crystal  theory  remark  result
ZnTe(100) [F-43m] covered by Cu2CdGeTe4(001) [I-42m]  r²SCAN+rVV10  -  separation work 0.93 J/m^2; shortest interfacial contact distance 2.55 angstrom; interfacial dipole -0.55 eV
Si2N2O(110) [Cmc21] covered by SrAg5(11-21) [P6/mmm]  r²SCAN+rVV10  this method failed a lab check: work of separation  separation work 1.74 J/m^2
MnS(100) [Fm-3m] covered by Al2O3(11-23) [R-3c]  r²SCAN+rVV10  -  separation work 1.36 J/m^2; shortest interfacial contact distance 2.11 angstrom; interfacial dipole -1.02 eV
Ba3V2O8(0001) [R-3m] covered by TeO2(101) [P41212]  r²SCAN+rVV10  -  separation work 0.56 J/m^2; shortest interfacial contact distance 2.03 angstrom; interfacial dipole 1.76 eV
HfRu(110) [Pm-3m] covered by Al(110) [Fm-3m]  r²SCAN+rVV10  -  separation work 3.32 J/m^2; shortest interfacial contact distance 2.54 angstrom; ΔΦ (Al relative to HfRu) -0.356 eV
Ag(001) on AlF3(01−12) (rhombohedral trifluoride structure)  r²SCAN+rVV10  this method failed a lab check: a work of adhesion's change between two substrates  ideal work of separation (W_sep) 0.36 J/m^2; metal–substrate work of adhesion Wa (not exceeding 2σ_metal) 0.36 J/m^2; equilibrium wetting angle θeq 136 degrees
FeAs2(010) [Pnnm] covered by MoSi2(110) [I4/mmm]  r²SCAN+rVV10  this method failed a lab check: work of separation  separation work 1.84 J/m^2
P63/mmc V2AlC(0001) on P6/mmm SrPd5(10-10)  r²SCAN+rVV10  -  separation work 4.56 J/m^2; shortest interfacial contact distance 2.35 angstrom; ΔΦ (V2AlC relative to SrPd5) -0.50 eV
Ag(111)/Al-terminated Ti2AlN(0001) (211 MAX structure) interface  r²SCAN+rVV10  -  ideal work of separation (W_sep) 2.40 J/m^2; metal–substrate work of adhesion Wa (not exceeding 2σ_metal) 2.40 J/m^2; equilibrium wetting angle θeq 20.1 degrees; interface spacing 2.24 angstrom
InGaP2(001) [P-4m2] [zincblende (100)] covered by PdS2(001) [Pbca]  r²SCAN+rVV10  -  separation work 0.60 J/m^2; shortest interfacial contact distance 2.84 angstrom; interfacial dipole 0.19 eV
Ru2Si(100) [Pnma] covered by Pt(111) [Fm-3m]  r²SCAN+rVV10  -  separation work 4.50 J/m^2; shortest interfacial contact distance 2.32 angstrom; ΔΦ (Pt relative to Ru2Si) 1.01 eV
MoSe2(0001) [P63/mmc] covered by MgNb2O6(100) [Pbcn]  r²SCAN+rVV10  -  separation work 0.46 J/m^2; shortest interfacial contact distance 2.69 angstrom; interfacial dipole -0.10 eV
CdSiAs2(101) [I-42d] covered by CuInSe2(101) [I-42d]  r²SCAN+rVV10  -  separation work 0.75 J/m^2; shortest interfacial contact distance 2.57 angstrom; interfacial dipole 0.09 eV
TaON(100) [P21/c] covered by ZnPdF6(01-12) [R-3]  r²SCAN+rVV10  -  separation work 1.19 J/m^2; shortest interfacial contact distance 2.02 angstrom; interfacial dipole 0.949 eV
YBO3(100) [Cmcm] covered by KBr(110) [Fm-3m]  r²SCAN+rVV10  -  separation work 1.07 J/m^2; shortest interfacial contact distance 2.66 angstrom; interfacial dipole -0.52 eV
SrZn2As2(0001) [P-3m1] covered by BaB2O4(11-20) [R3c]  r²SCAN+rVV10  -  separation work 0.76 J/m^2; shortest interfacial contact distance 1.94 angstrom; interfacial dipole -1.59 eV
I4/mmm La2BiO2(103) on F-43m AlAs(110)  r²SCAN+rVV10  this method failed a lab check: work of separation  separation work 0.97 J/m^2
F-43m ZnS(100) on P63mc ZnO(11-20)  r²SCAN+rVV10  -  separation work 1.41 J/m^2; shortest interfacial contact distance 1.92 angstrom; interfacial dipole -0.416 eV
SiC2N4(110) [Pn-3m] covered by RbHoO2(0001) [R-3m]  r²SCAN+rVV10  -  separation work 0.23 J/m^2; shortest interfacial contact distance 2.95 angstrom; interfacial dipole -4.42 eV
TiO2(100) [P42/mnm] covered by YCu5(11-21) [P6/mmm]  r²SCAN+rVV10  this method failed a lab check: work of separation  separation work 1.41 J/m^2
Ir(111)/Ti-terminated CaTiO3(010) (orthorhombic perovskite structure) interface  r²SCAN+rVV10  this method failed a lab check: a work of adhesion's change between two substrates  ideal work of separation (W_sep) 1.49 J/m^2; metal–substrate work of adhesion Wa (not exceeding 2σ_metal) 1.49 J/m^2; equilibrium wetting angle θeq 119 degrees
PdS(001) [P42/m] covered by Ge(100) [Fd-3m]  r²SCAN+rVV10  -  separation work 1.76 J/m^2; shortest interfacial contact distance 2.26 angstrom; interfacial dipole -0.733 eV
Fm-3m LaSb(100) on Fm-3m Al(100)  r²SCAN+rVV10  -  separation work 1.07 J/m^2; shortest interfacial contact distance 2.84 angstrom; ΔΦ (LaSb relative to Al) -0.549 eV
WO3(001) [P4/nmm] covered by GeAsSe(001) [Pnna]  r²SCAN+rVV10  -  separation work 0.24 J/m^2; shortest interfacial contact distance 2.90 angstrom; interfacial dipole -0.64 eV
CdZnTe2(001) [P-4m2] [zincblende (100)] covered by WSi2(001) [I4/mmm]  r²SCAN+rVV10  this method failed a lab check: work of separation  separation work 1.21 J/m^2
P-3m1 PdTe2(0001) on P63mc CdS(10-10)  r²SCAN+rVV10  this method failed a lab check: work of separation  separation work 0.512 J/m^2
SnO2(100) [P42/mnm] covered by RbDyS2(10-11) [R-3m]  r²SCAN+rVV10  -  separation work 0.66 J/m^2; shortest interfacial contact distance 2.32 angstrom; interfacial dipole -2.16 eV
Mg(0001)/TaB(111) (CrB structure) interface  r²SCAN+rVV10  -  ideal work of separation (W_sep) 2.49 J/m^2; metal–substrate work of adhesion Wa (not exceeding 2σ_metal) 1.33 J/m^2; equilibrium wetting angle θeq 0 degrees; interface spacing 1.98 angstrom
Si(100) [Fd-3m] covered by RuP2(101) [Pnnm]  r²SCAN+rVV10  -  separation work 2.56 J/m^2; shortest interfacial contact distance 2.20 angstrom; interfacial dipole 2.33e-05 eV
Fd-3m Si(100) on Fm-3m ZrO2(110)  r²SCAN+rVV10  -  separation work 1.62 J/m^2; shortest interfacial contact distance 1.66 angstrom; interfacial dipole 2.19 eV
TaRuSb(100) [F-43m] covered by MoB(001) [I41/amd]  r²SCAN+rVV10  this method failed a lab check: work of separation  separation work 2.96 J/m^2
YGe(001) [Cmcm] covered by Sn(100) [I41/amd], lattice match 3  r²SCAN+rVV10  -  separation work 1.32 J/m^2; shortest interfacial contact distance 2.82 angstrom; ΔΦ (Sn relative to YGe) 0.921 eV